- monoclinic AuLa2As2O in C2/m: HSE06+SOC S (undoped, τ ∝ 1/DOS, 300 K) -9 μV/K, S (undoped, τ ∝ 1/DOS, 600 K) 88 μV/K, S (undoped, τ ∝ 1/DOS, 900 K) 112 μV/K
- tetragonal neodymium ditelluride in P4/nmm: r²SCAN+SOC (remark: The undoped crystal's own electrons and holes change the coefficient by 10 μV/K or more up to 10²⁰ per cm³ at 300 K, up to 10²¹ at 600 K and up to 10²¹ at 900 K, and the second set's often at heavier doping and lower temperature too. Those values, of which some even have their sign reversed, hang on the overlap, and on giving electrons and holes the same relaxation time. r2SCAN can close a real gap) S (undoped, τ ∝ 1/DOS, 300 K) 9 μV/K, S (undoped, τ ∝ 1/DOS, 600 K) 14 μV/K, S (undoped, τ ∝ 1/DOS, 900 K) 15 μV/K